We ran r²SCAN+rVV10 on P4/mmm PdHg(110) on P4/mmm TiAl(101) and found that its W_sep is 2.89 J/m2, its shortest distance across the interface is 2.43 angstrom and its contact potential difference (CPD) is 0.12 eV.
We ran r²SCAN+rVV10 on a film of Te(10-10) on BaCu2S2(001) and found that its W_sep is 0.85 J/m2, its shortest distance across the interface is 2.53 angstrom and its interface dipole is -0.24 eV.
We ran r²SCAN+rVV10 on a film of Pd(110) on TlErS2(0001) (remark: this method failed a lab check: work of separation) and found that its W_sep is 1.29 J/m2.
We ran r²SCAN+rVV10 on a film of Bi2Te2S(0001) on SnSb2Te4(0001) and found that its W_sep is 0.317 J/m2, its shortest distance across the interface is 3.88 angstrom and its interface dipole is 0.0469 eV.
We ran r²SCAN+rVV10 on a film of Ru(10-11) on monoclinic ZrO2(110) (remark: this method failed a lab check: work of separation) and found that its W_sep is 1.92 J/m2.
When a film of monoclinic MoO2(010) on monoclinic Ga2O3(100) is calculated with r²SCAN+rVV10 (remark: this method failed a lab check: work of separation), the W_sep is 0.31 J/m2.
When a film of CoAl(110) on MnIr(110) is calculated with r²SCAN+rVV10, the W_sep is 4.86 J/m2, the shortest distance across the interface is 2.34 angstrom and the contact potential difference (CPD) is 0.114 eV.
When a film of MgF2(100) on cubic C(110) is calculated with r²SCAN+rVV10, the W_sep is 0.234 J/m2 and the shortest distance across the interface is 2.80 angstrom.
We ran r²SCAN+rVV10 on a film of hexagonal La(0001) on AlGaAs2(100) [zincblende (110)] (remark: this method failed a lab check: work of separation) and found that its W_sep is 2.05 J/m2.
When a film of Zr(10-10) on W2C(010) is calculated with r²SCAN+rVV10, the W_sep is 5.40 J/m2, the shortest distance across the interface is 2.12 angstrom and the contact potential difference (CPD) is -0.972 eV.
We ran r²SCAN+rVV10 on Fm-3m Al(110) on I4/mmm Pt2Si(112), fit 3 and found that its W_sep is 3.05 J/m2, its shortest distance across the interface is 2.46 angstrom and its contact potential difference (CPD) is -1.11 eV.
When R-3m Bi(01-12) on P4/nmm BaZrN2(001) is calculated with r²SCAN+rVV10 (remark: this method failed a lab check: work of separation), the W_sep is 0.63 J/m2.
We ran r²SCAN+rVV10 on Cmcm ScSi(010) on I-42d CuAlTe2(110) (remark: this method failed a lab check: work of separation) and found that its W_sep is 1.14 J/m2.
We ran r²SCAN+rVV10 on a film of TiGe2(111) on ZrTe3(001) and found that its W_sep is 0.58 J/m2, its shortest distance across the interface is 2.85 angstrom and its contact potential difference (CPD) is -0.41 eV.
When a film of GaSb(110) on K2Se(110) is calculated with r²SCAN+rVV10, the W_sep is 0.484 J/m2, the shortest distance across the interface is 2.50 angstrom and the interface dipole is 2.15 eV.
When a film of TmMg(111) on CdAs2(100) is calculated with r²SCAN+rVV10 (remark: this method failed a lab check: work of separation), the W_sep is 3.25 J/m2.
When bilayer Ni2PTe2 is calculated with r²SCAN+rVV10 (remark: this method failed a lab check: work of separation), the work of separation W_sep is 0.365 J/m2.
We ran r²SCAN+rVV10 on P4132 Nb3Al2C(110) on P63/mmc Re(0001) and found that its W_sep is 4.28 J/m2, its shortest distance across the interface is 2.11 angstrom and its contact potential difference (CPD) is -0.97 eV.
We ran r²SCAN+rVV10 on a film of Ca2GeO4(010) on ZrS3(001) and found that its W_sep is 0.35 J/m2, its shortest distance across the interface is 2.95 angstrom and its interface dipole is 0.04 eV.
When a film of MnIr(110) on Gd2BiO2(101) is calculated with r²SCAN+rVV10, the W_sep is 1.93 J/m2, the shortest distance across the interface is 2.71 angstrom and the contact potential difference (CPD) is 1.23 eV.
When Fm-3m MgS(100) on I-4 Cu2ZnSnSe4(001) is calculated with r²SCAN+rVV10, the W_sep is 0.45 J/m2, the shortest distance across the interface is 2.39 angstrom and the interface dipole is -0.59 eV.
When a Ta(110)/Al-ended Ti3AlC2(0001) (312 MAX structure) stack is calculated with r²SCAN+rVV10, the W_sep is 4.11 J/m2, the adhesion work (no more than twice the surface energy of the metal) is 4.11 J/m2, the contact angle θ is 64.1 deg and the metal–substrate distance is 2.28 angstrom.
We ran r²SCAN+rVV10 on Cmcm Pd3Te2(010) on I-42d CaGeN2(001) (remark: this method failed a lab check: work of separation) and found that its W_sep is 1.70 J/m2.
When a Na(110)/Ta-ended Ta2B(001) (CuAl2 structure) stack is calculated with r²SCAN+rVV10, the W_sep is 1.55 J/m2, the adhesion work (no more than twice the surface energy of the metal) is 0.53 J/m2, the contact angle θ is 0 deg and the metal–substrate distance is 2.88 angstrom.